{"formula": "WBeB", "sg": "P-6m2", "xc": "r2SCAN", "unit cell volume (Z = 1) [Å³]": 27.69}
{"formula": "LaY2ScP4", "sg": "P2/m", "xc": "r2SCAN", "unit cell volume (8 atoms) [Å³]": 185.8, "volume per atom [Å³]": 23.22}
{"formula": "hcp Sc", "sg": "P63/mmc", "xc": "HSE06", "unit cell volume [Å³]": 50.16, "number of atoms in the cell": 2}
{"formula": "Sr2LuNbO6", "sg": "I4/m", "xc": "r2SCAN", "unit cell volume [Å³]": 275.6, "number of atoms in the cell": 20, "volume per atom [Å³]": 13.78}
{"formula": "Ta2Fe3AlSb", "sg": "Pnma", "xc": "r2SCAN", "unit cell volume (28 atoms) [Å³]": 409.6}
{"formula": "GaAl3PAs3", "sg": "Cm", "xc": "r2SCAN+D3(BJ)", "unit cell volume [Å³]": 351.0, "number of formula units Z": 2}
{"formula": "PbZnCl4", "sg": "I41/amd", "xc": "r2SCAN+rVV10", "unit cell volume (24 atoms) [Å³]": 678.5, "volume per atom [Å³]": 28.27}
{"formula": "ZrTi3Re8", "sg": "P3m1", "xc": "r2SCAN", "unit cell volume (12 atoms) [Å³]": 197.2, "volume per atom [Å³]": 16.44}